Q: What does r²SCAN give for Sc5ZrPd6 in Immm?
A: The spectral position of the reflectivity minimum is 440 nm and the reflectivity at the dip is 22 %.

Q: What does r²SCAN give for hexagonal BaCaSn in P-62m?
A: The spectral position of the reflectivity minimum is 420 nm and the reflectivity at the dip is 38 %.

Task: estimate the r²SCAN result for orthorhombic CaSc3S4 in Cmmm.
Answer: spectral position of the reflectivity minimum 470 nm and reflectivity at the dip 3 %

Q: What does r²SCAN give for tetragonal Y4ZrN5 in I4/m?
A: The spectral position of the reflectivity minimum is 710 nm and the reflectivity at the dip is 2 %.